{"compound": "Sr2Pd4CuSb3", "space_group": "No. 115", "system": "neutral antimony vacancy, 2g position, fractional coordinates 0, 0.5, 0.87, Sb-rich chemical potential", "method": "r2SCAN", "formation energy before relaxation [eV]": 2.94, "change in net magnetisation [Bohr magnetons]": 0.0}
{"compound": "eta-AuSn4", "space_group": "Ccce", "system": "neutral Au vacancy, Au-rich", "method": "r2SCAN", "formation energy before relaxation [eV]": 1.32}
{"compound": "triclinic bismuth tantalate", "system": "neutral oxygen vacancy, 2i site at (0.49, 0.11, 0.18), O-rich conditions", "method": "r2SCAN", "formation energy before relaxation [eV]": 4.72, "change in net magnetisation [Bohr magnetons]": 0.0}
{"compound": "Y4C7", "space_group": "P21/c", "system": "neutral Y vacancy, site 4e at 0.05 0.16 0.16, Y-rich", "method": "r2SCAN", "formation energy before relaxation [eV]": 7.81}
{"compound": "SrAu3Al2", "space_group": "Pnma", "system": "neutral Au vacancy, site 4c at 0.28 0.25 0.85, Au-rich", "method": "r2SCAN", "formation energy before relaxation [eV]": 1.66}
{"compound": "Ba2NiSi3", "space_group": "P-62m", "system": "neutral Ni vacancy, site 1a at 0 0 0, Ni-rich", "method": "r2SCAN", "formation energy before relaxation [eV]": 1.80, "change in net magnetisation [Bohr magnetons]": 0.0}
{"compound": "CdAs", "space_group": "Pbca", "system": "neutral Cd vacancy, Cd-rich", "method": "r2SCAN", "formation energy before relaxation [eV]": 1.68, "change in net magnetisation [Bohr magnetons]": 0.0}
{"compound": "LaY3O6", "space_group": "No. 5", "system": "neutral yttrium vacancy, Y-rich growth conditions, 4c site at fractional coordinates (0.25, 0.03, 0.53)", "method": "r2SCAN", "formation energy before relaxation [eV]": 15.59, "change in net magnetisation [Bohr magnetons]": 1}
{"compound": "ZrNi9In2", "space_group": "No. 166", "system": "neutral indium vacancy, in the indium-rich limit", "method": "r2SCAN", "formation energy before relaxation [eV]": 2.12, "change in net magnetisation [Bohr magnetons]": 0.8}
{"compound": "ScZr4Se8", "space_group": "R-3m", "system": "neutral Se vacancy, site 6c at 0 0 0.25, Se-rich", "method": "r2SCAN", "formation energy before relaxation [eV]": 3.86}
{"compound": "Ba4Ti11O26", "space_group": "No. 1", "system": "neutral oxygen vacancy, Wyckoff position 1a at (0.22, 0.81, 0.15), O-rich limit", "method": "r2SCAN", "formation energy before relaxation [eV]": 5.38, "change in net magnetisation [Bohr magnetons]": 2}
{"compound": "AgCuIn2S4", "space_group": "I-4", "system": "neutral In vacancy, site 2b at 0 0 0.5, In-rich", "method": "r2SCAN", "formation energy before relaxation [eV]": 4.28}
{"compound": "TaRu7", "space_group": "No. 187", "system": "neutral tantalum vacancy, in the tantalum-rich limit", "method": "r2SCAN", "formation energy before relaxation [eV]": 4.52, "change in net magnetisation [Bohr magnetons]": 0.0}
{"compound": "LaBi3S6", "space_group": "No. 11", "system": "neutral bismuth vacancy, Wyckoff 2e, x = 0.59, y = 0.25, z = 0.15, bismuth-rich growth conditions", "method": "r2SCAN+rVV10", "formation energy before relaxation [eV]": 5.02}
{"compound": "Ag2CdSiS4", "space_group": "Pmn21", "system": "neutral Cd vacancy, Cd-rich", "method": "r2SCAN", "formation energy before relaxation [eV]": 3.39, "change in net magnetisation [Bohr magnetons]": 0.0}
{"compound": "GeNb3O6", "space_group": "No. 193", "system": "neutral germanium vacancy, in the germanium-rich limit", "method": "r2SCAN", "remark": "Another defect let the crystal relax to a form that is 14 meV per atom lower, so the crystal is unstable at 0 K, and these numbers are for the undistorted form", "formation energy before relaxation [eV]": 1.01, "change in net magnetisation [Bohr magnetons]": 0.0}